Calculated properties

At the HSE06 level, tetragonal PtPdSe$_{2}$ (P$\bar{4}$m2) shows a calculated E$_{g}$^dir of 0.75 eV, a calculated band gap with SOC of 0.43 eV and a calculated smallest same-k valence-to-conduction gap with SOC of 0.60 eV.